First-principles data

Crystal & Space group & Case & Functional & Iridium isomer shift referenced to metallic iridium [mm/s] \\
\hline
monoclinic Ir1 La4 Pd1 & P21/m & Mössbauer signal from 193Ir nuclei & DFT (r2SCAN) & 2.90 \\